formula; symmetry; system; method; remark; result
Co₃Sn₂Sb; P4/mmm; -; DFT (LDA); -; "spin polarization near EF -50.64 %; largest local spin magnetic moment μ_spin 0.539 Bohr magnetons"
ZrTa₂MoS₈; Pmm2; neutral molybdenum on the tantalum site (site 1 of 2), 24-site supercell; DFT-r2SCAN; -; "spin polarization near EF 1.01 %; net spin magnetic moment per cell 2.996 Bohr magnetons; largest local spin magnetic moment μ_spin 1.169 Bohr magnetons"
Ni₂Cu₃; Immm; +1% (100) biaxial strain; DFT-HSE06; doubtful; "spin polarization near EF -22.76 %; strain energy Es 1.592 meV/atom; average in-plane stress (tensile positive) 1.940 GPa"
La₂Ni₃MnGe₄; P4̄m2; -; DFT-r2SCAN; doubtful; spin polarization near EF 1.14 %
CePdGa6; P4/mmm; -; optPBE-vdW; -; "spin polarization near EF 63.31 %; largest local spin magnetic moment μ_spin 0.750 Bohr magnetons"
MnRh₂Ga(110) slab; Fm3̄m; film 4.2 angstroms in thickness; DFT-PBEsol; -; "spin polarization near EF 40.55 %; largest local spin magnetic moment μ_spin 3.708 Bohr magnetons"
Pd₇Cu; Fm3̄m; cobalt substituting for copper, 1 in every 4 substituted; optB86b-vdW; -; "spin polarization near EF -13.34 %; largest local spin magnetic moment μ_spin 2.159 Bohr magnetons"
FeCo₃Ga₂(101) slab; P4/mmm; film 10.8 angstroms in thickness; DFT-r2SCAN; doubtful; spin polarization near EF -0.39 %